DFT results

MgNb3Fe8 [R3m] by r2SCAN meta-GGA → shear modulus 91.3 GPa, Young's modulus 227 GPa, Poisson ratio 0.24, density 7.63 g/cm³, hydrostatic bulk modulus 148 GPa, universal anisotropy index 0.16
CsCaUBr6 [P-31c] by r2SCAN+U → energy above hull 22 meV/atom, density 3.74 g/cm³
Cr5S8 [C2/m] by r2SCAN meta-GGA (remark: the magnetic order is undecided) → largest atomic moment 2.60 μB, magnetisation 0.41 T, size of the spin polarisation at Fermi level 99 %, lead of parallel spins over the best other order 0.0 meV per magnetic atom
Cu4SbP10 [R3m] by r2SCAN meta-GGA → mean interband ε2 from 800 to 2500 nm 9.9